First-principles data

We ran PBEsol on NdBiSbO4I [I4/mmm, No. 139] and found that its density of states within about 0.4 eV of the Fermi level is 0.603 states/eV per atom, its spin polarisation near the Fermi level is 98.22 % and its largest spin moment on one atom is 2.805 μB.